Calculated properties

| Crystal | Space group | Theory | Crystal density [g/cc] | Energy of cohesion [eV per atom] |
|---|---|---|---|---|
| CaN<sub>2</sub>Th | I4<sub>1</sub>/amd, no. 141 | r²SCAN | 7.45 | 6.04 |